With r2SCAN with HSE06 band edges, we obtain for the fluorine vacancy (V_F) in BaSr2F6 (I4/mmm) (Wyckoff position 4d (0, 0.5, 0.25), growth conditions most favorable for the defect) (remark: further charges may be stable) a formation energy (EF = Eg/2) of -2.05 eV. Calculations on a niobium atom occupying a hafnium lattice site (Nb_Hf) in Cu2HfSe3 (C2/m) (at the chemical potential limit most favorable to the defect) with r2SCAN with HSE06 band edges yield a formation energy (EF = Eg/2) of 1.28 eV. With r2SCAN with HSE06 band edges, we obtain for a lithium atom occupying a zinc lattice site (Li_Zn) in Zn3BeSe4 (P-43m) (at the chemical potential limit most favorable to the defect) (remark: further charges may be stable) a formation energy (EF = Eg/2) of -0.23 eV. Calculations on an yttrium antisite on the aluminum site (Y_Al) in YAlO3 (Pnma) (at the chemical potential limit most favorable to the defect) with r2SCAN with HSE06 band edges (remark: further charges may be stable) yield a formation energy (EF = Eg/2) of 2.77 eV. Calculations on Cl on Se's site in Rb4Th2(P2Se6)3 (P-1) (site 2i at 0.27 0.03 0.98, in the growth that favours it most) with r2SCAN+rVV10 with HSE06 band edges yield a formation energy (EF = Eg/2) of 1.20 eV. With r2SCAN+rVV10 with HSE06 band edges, we obtain for interstitial hydrogen (H_i) in Ta2Sb2S7 (Imm2) (at the chemical potential limit most favorable to the defect) (remark: further charges may be stable) a formation energy (EF = Eg/2) of 0.89 eV. Calculations on the barium vacancy (V_Ba) in BaSi6ON8 (Imm2) (at the chemical potential limit most favorable to the defect) with r2SCAN with HSE06 band edges yield a formation energy (EF = Eg/2) of 2.34 eV. Calculations on interstitial tantalum (Ta_i) in diamond-cubic Ge (Fd-3m) (at the chemical potential limit most favorable to the defect) with r2SCAN with HSE06 band edges yield a formation energy (EF = Eg/2) of 4.83 eV. Calculations on P on As's site in ZnAs2 (P43212) (site 8b at 0.0 0.98 0.87, in the growth that favours it most) with r2SCAN with HSE06 band edges yield a formation energy (EF = Eg/2) of 0.10 eV. Calculations on an arsenic antisite on the phosphorus site (As_P) in Rb2Zn2AsP (P-6m2) (at the chemical potential limit most favorable to the defect) with r2SCAN+rVV10 with HSE06 band edges yield a formation energy (EF = Eg/2) of 0.01 eV. With r2SCAN with HSE06 band edges, we obtain for a nitrogen atom occupying an oxygen lattice site (N_O) in Ba3W2O9 (R-3c) (Wyckoff site 36f, x = -0.0, y = 0.16, z = 0.09, optimal growth conditions for forming this defect) (remark: further charges may be stable) a formation energy (EF = Eg/2) of 1.69 eV. Calculations on a copper atom occupying a strontium lattice site (Cu_Sr) in cubic SrTiO3 (at the chemical potential limit most favorable to the defect) with r2SCAN with HSE06 band edges (remark: The perfect crystal gains by a distortion that a defect or a carrier set off in another calculation, so it is probably unstable at 0 K, and these numbers are for the undistorted form) yield a formation energy (EF = Eg/2) of 1.30 eV. With r2SCAN+rVV10 with HSE06 band edges, we obtain for F on S's site in TlSbP2S6 (P21) (site 2a at 0.09 0.7 0.23, in the growth that favours it most) a formation energy (EF = Eg/2) of 0.65 eV. With r2SCAN+rVV10 with HSE06 band edges, we obtain for an indium atom occupying a tin lattice site (In_Sn) in orthorhombic SnS (Pnma) (at the chemical potential limit most favorable to the defect) a formation energy (EF = Eg/2) of 0.53 eV. With r2SCAN with HSE06 band edges, we obtain for a carbon atom occupying a nitrogen lattice site (C_N) in MgNH (P6/m) (6k site at (0.08, 0.35, 0.5), chemical potentials set by the host's decomposition phases) a formation energy (EF = Eg/2) of 2.99 eV. Calculations on the magnesium self-interstitial (Mg_i) in BaMgO2 (Cmcm) (at the chemical potential limit most favorable to the defect) with r2SCAN with HSE06 band edges (remark: further charges may be stable) yield a formation energy (EF = Eg/2) of 1.44 eV. Calculations on the chlorine vacancy (V_Cl) in Rb2(C6HO4Cl2)2(C6H2O4Cl2)·6H2O (P-1) (Wyckoff position 2i (0.12, 0.62, 0.15), chemical potentials set by the decomposition products) with r2SCAN+rVV10 with HSE06 band edges (remark: further charges may be stable) yield a formation energy (EF = Eg/2) of 0.57 eV. With r2SCAN with HSE06 band edges, we obtain for a carbon atom occupying a nitrogen lattice site (C_N) in Zn2GaO2N (Cmc2_1) (Δμ from equilibrium with the host's decomposition products) a formation energy (EF = Eg/2) of 2.85 eV. With r2SCAN with HSE06 band edges, we obtain for the gallium self-interstitial (Ga_i) in AuGaS2 (Cc) (at the chemical potential limit most favorable to the defect) a formation energy (EF = Eg/2) of 3.04 eV. Calculations on a nitrogen atom occupying a sulfur lattice site (N_S) in Zn5Te4S (Imm2) (at the chemical potential limit most favorable to the defect) with r2SCAN+rVV10 with HSE06 band edges yield a formation energy (EF = Eg/2) of 1.09 eV. With r2SCAN with HSE06 band edges, we obtain for an yttrium antisite on the copper site (Y_Cu) in YCuSe2 (P2/m) (at the chemical potential limit most favorable to the defect) (remark: further charges may be stable) a formation energy (EF = Eg/2) of 2.93 eV. With r2SCAN with HSE06 band edges, we obtain for interstitial hydrogen (H_i) in MoO3 (Pna2_1) (at the chemical potential limit most favorable to the defect) (remark: further charges may be stable) a formation energy (EF = Eg/2) of -0.63 eV. Calculations on a magnesium atom occupying a gallium lattice site (Mg_Ga) in cubic GaP (at the chemical potential limit most favorable to the defect) with r2SCAN with HSE06 band edges yield a formation energy (EF = Eg/2) of 0.44 eV. Calculations on a nitrogen atom occupying a sulfur lattice site (N_S) in Rb2Cu2TiS4 (P4_2/mcm) (at the chemical potential limit most favorable to the defect) with r2SCAN with HSE06 band edges yield a formation energy (EF = Eg/2) of 2.41 eV. With r2SCAN with HSE06 band edges, we obtain for the sulfur vacancy (V_S) in Cu2MgSiS4 (Pmn2_1) (2a site, fractional coordinates 0, 0.36, 0.89, growth limit where the defect forms most readily) (remark: further charges may be stable) a formation energy (EF = Eg/2) of 2.41 eV. With r2SCAN with HSE06 band edges, we obtain for La on Sr's site in SrMgB2O5 (P21/c) (in the growth that favours it most) a formation energy (EF = Eg/2) of -0.43 eV. With r2SCAN+rVV10 with HSE06 band edges, we obtain for an indium atom occupying a cadmium lattice site (In_Cd) in Cd3ZnTe4 (P-43m) (at the chemical potential limit most favorable to the defect) a formation energy (EF = Eg/2) of 0.07 eV. With r2SCAN+rVV10 with HSE06 band edges, we obtain for a lanthanum atom occupying a barium lattice site (La_Ba) in Ba3TiS5 (I4/mcm) (Wyck. 8h, x/a = 0.16, y/b = 0.66, z/c = 0, allowed chemical potentials that minimize the defect's E_f) (remark: further charges may be stable) a formation energy (EF = Eg/2) of -0.30 eV. Calculations on a nitrogen atom occupying a selenium lattice site (N_Se) in HgBeSe2 (I-42d) (at the chemical potential limit most favorable to the defect) with r2SCAN with HSE06 band edges (remark: further charges may be stable) yield a formation energy (EF = Eg/2) of 2.45 eV. With r2SCAN with HSE06 band edges, we obtain for the iron vacancy (V_Fe) in FeSi4As4 (P1) (at the chemical potential limit most favorable to the defect) a formation energy (EF = Eg/2) of 2.24 eV. With r2SCAN with HSE06 band edges, we obtain for a nitrogen atom occupying an oxygen lattice site (N_O) in triclinic CaGe2O5 (2i site, fractional coordinates 0.38, 0.23, 0.07, growth regime where this defect forms most readily) a formation energy (EF = Eg/2) of 2.83 eV. Calculations on the germanium vacancy (V_Ge) in MgGa2GeN4 (I-42m) (at the chemical potential limit most favorable to the defect) with r2SCAN with HSE06 band edges (remark: further charges may be stable) yield a formation energy (EF = Eg/2) of 7.65 eV.